When Sn-119 Mossbauer data on beta-Sn is calculated with DFT (r2SCAN), the isomer shift (IS) at the Sn site relative to CaSnO3 or SnO2 is 2.49 mm/s, the nuclear quadrupole splitting of Sn is -0.34 mm/s, the electric field gradient V_zz at Sn is 4.06 ×10²¹ V/m² and the Sn quadrupolar asymmetry parameter η_Q is 0.00.